LaxY1−xNbO4 (x = 0.5) [C2/c], chemically disordered alloy
functional: DFT-HSE06
energy gap Eg from the VBM to the CB valley at k ≈ (0.11, 0.01, 0.38): 5.32 eV
energy gap Eg from the VBM to the CB valley at k ≈ (0.01, 0, 0.31): 5.41 eV
energy gap Eg from the VBM to the CB valley at k ≈ (0.8, 0, −0.34): 5.52 eV